First-principles data

| Formula | Space group | System | Method | Remark | Result |
|---|---|---|---|---|---|
| pyrite-type GeN₂ | - | conduction electrons | r2SCAN + SOC | - | 900 K Seebeck coefficient when doped to 1e+18 carriers per cubic centimeter -744 uV/K; 900 K Seebeck coefficient when doped to 1e+19 carriers per cubic centimeter -545 uV/K; 900 K Seebeck coefficient when doped to 1e+20 carriers per cubic centimeter -349 uV/K; 900 K Seebeck coefficient when doped to 1e+21 carriers per cubic centimeter -167 uV/K |
| AgInTeSe | I212121 | electrons | r2SCAN + SOC | The undoped crystal's own electrons and holes change the coefficient by 10 μV/K or more up to 10¹⁸ per cm³ at 900 K, and the second set's often at heavier doping and lower temperature too. Those values hang on the gap, and on giving electrons and holes the same relaxation time. r2SCAN usually makes a gap too narrow. HSE06 gives these bands a gap of 0.81 eV | 900 K Seebeck coefficient when doped to 1e+18 carriers per cubic centimeter -194 uV/K; 900 K Seebeck coefficient when doped to 1e+19 carriers per cubic centimeter -148 uV/K |
| Bi3InSe6 | R3m | electrons | HSE06 + SOC | - | 900 K Seebeck coefficient when doped to 1e+18 carriers per cubic centimeter -146 uV/K; 900 K Seebeck coefficient when doped to 1e+19 carriers per cubic centimeter -205 uV/K; 900 K Seebeck coefficient when doped to 1e+20 carriers per cubic centimeter -89 uV/K |
| BaCaMgAsP | Cmc21 | electrons | HSE06 + SOC | - | 900 K Seebeck coefficient when doped to 1e+18 carriers per cubic centimeter -548 uV/K; 900 K Seebeck coefficient when doped to 1e+19 carriers per cubic centimeter -352 uV/K; 900 K Seebeck coefficient when doped to 1e+20 carriers per cubic centimeter -174 uV/K; 900 K Seebeck coefficient when doped to 1e+21 carriers per cubic centimeter -81 uV/K |
| C14H26N2O12Zn | P-1 | holes | r2SCAN + SOC | The holes are so heavy that they may hop rather than move in bands, which the calculation assumes | 900 K Seebeck coefficient when doped to 1e+18 carriers per cubic centimeter 733 uV/K; 900 K Seebeck coefficient when doped to 1e+19 carriers per cubic centimeter 534 uV/K; 900 K Seebeck coefficient when doped to 1e+20 carriers per cubic centimeter 335 uV/K; 900 K Seebeck coefficient when doped to 1e+21 carriers per cubic centimeter 129 uV/K |
| Bi2O3 | P21/c | holes | HSE06 + SOC | - | 900 K Seebeck coefficient when doped to 1e+18 carriers per cubic centimeter 726 uV/K; 900 K Seebeck coefficient when doped to 1e+19 carriers per cubic centimeter 527 uV/K; 900 K Seebeck coefficient when doped to 1e+20 carriers per cubic centimeter 329 uV/K; 900 K Seebeck coefficient when doped to 1e+21 carriers per cubic centimeter 132 uV/K |
| tetragonal BiCuOSe | P4/nmm, No. 129 | holes | r2SCAN + SOC | The undoped crystal's own electrons and holes change the coefficient by 10 μV/K or more up to 10¹⁸ per cm³ at 300 K, up to 10²⁰ at 600 K and up to 10²⁰ at 900 K, and the second set's often at heavier doping and lower temperature too. Those values, of which some even have their sign reversed, hang on the gap, and on giving electrons and holes the same relaxation time. r2SCAN usually makes a gap too narrow. HSE06 gives these bands a gap of 0.72 eV | 900 K Seebeck coefficient when doped to 1e+18 carriers per cubic centimeter -113 uV/K; 900 K Seebeck coefficient when doped to 1e+19 carriers per cubic centimeter -93 uV/K; 900 K Seebeck coefficient when doped to 1e+20 carriers per cubic centimeter 134 uV/K; 900 K Seebeck coefficient when doped to 1e+21 carriers per cubic centimeter 195 uV/K |
| rhombohedral CaBi₂ZrO₆ | R3, No. 146 | conduction electrons | r2SCAN + SOC | - | 900 K Seebeck coefficient when doped to 1e+18 carriers per cubic centimeter -716 uV/K; 900 K Seebeck coefficient when doped to 1e+19 carriers per cubic centimeter -518 uV/K; 900 K Seebeck coefficient when doped to 1e+20 carriers per cubic centimeter -321 uV/K; 900 K Seebeck coefficient when doped to 1e+21 carriers per cubic centimeter -135 uV/K |
| zinc-blende InP | F-43m | electrons | HSE06 + SOC | - | 900 K Seebeck coefficient when doped to 1e+18 carriers per cubic centimeter -338 uV/K; 900 K Seebeck coefficient when doped to 1e+19 carriers per cubic centimeter -161 uV/K |
| Be2SeS | I-42d | electrons | HSE06 + SOC | - | 900 K Seebeck coefficient when doped to 1e+18 carriers per cubic centimeter -608 uV/K; 900 K Seebeck coefficient when doped to 1e+19 carriers per cubic centimeter -411 uV/K; 900 K Seebeck coefficient when doped to 1e+20 carriers per cubic centimeter -220 uV/K; 900 K Seebeck coefficient when doped to 1e+21 carriers per cubic centimeter -71 uV/K |
| monoclinic BeGeAsP | Cc, No. 9 | conduction electrons | HSE06 + SOC | - | 900 K Seebeck coefficient when doped to 1e+18 carriers per cubic centimeter -611 uV/K; 900 K Seebeck coefficient when doped to 1e+19 carriers per cubic centimeter -415 uV/K; 900 K Seebeck coefficient when doped to 1e+20 carriers per cubic centimeter -232 uV/K; 900 K Seebeck coefficient when doped to 1e+21 carriers per cubic centimeter -112 uV/K |
| trigonal SbTe | P-3m1, No. 164 | holes | HSE06 + SOC | - | 900 K Seebeck coefficient when doped to 1e+20 carriers per cubic centimeter 79 uV/K |
| orthorhombic Sr₂SnSe₃ | Immm, No. 71 | conduction electrons | r2SCAN + SOC | - | 900 K Seebeck coefficient when doped to 1e+18 carriers per cubic centimeter -641 uV/K; 900 K Seebeck coefficient when doped to 1e+19 carriers per cubic centimeter -443 uV/K; 900 K Seebeck coefficient when doped to 1e+20 carriers per cubic centimeter -249 uV/K; 900 K Seebeck coefficient when doped to 1e+21 carriers per cubic centimeter -75 uV/K |
| orthorhombic YCuO₃ | Pbcm, No. 57 | conduction electrons | HSE06 + SOC | - | 900 K Seebeck coefficient when doped to 1e+18 carriers per cubic centimeter -854 uV/K; 900 K Seebeck coefficient when doped to 1e+19 carriers per cubic centimeter -656 uV/K; 900 K Seebeck coefficient when doped to 1e+20 carriers per cubic centimeter -458 uV/K; 900 K Seebeck coefficient when doped to 1e+21 carriers per cubic centimeter -262 uV/K |
| ZnGa2SeS3 | P1 | electrons | HSE06 + SOC | - | 900 K Seebeck coefficient when doped to 1e+18 carriers per cubic centimeter -455 uV/K; 900 K Seebeck coefficient when doped to 1e+19 carriers per cubic centimeter -262 uV/K; 900 K Seebeck coefficient when doped to 1e+20 carriers per cubic centimeter -114 uV/K |
| Sr3Al3Ge2SbO14 | P321 | holes | HSE06 + SOC | The holes are so heavy that they may hop rather than move in bands, which the calculation assumes | 900 K Seebeck coefficient when doped to 1e+18 carriers per cubic centimeter 842 uV/K; 900 K Seebeck coefficient when doped to 1e+19 carriers per cubic centimeter 644 uV/K; 900 K Seebeck coefficient when doped to 1e+20 carriers per cubic centimeter 446 uV/K; 900 K Seebeck coefficient when doped to 1e+21 carriers per cubic centimeter 247 uV/K |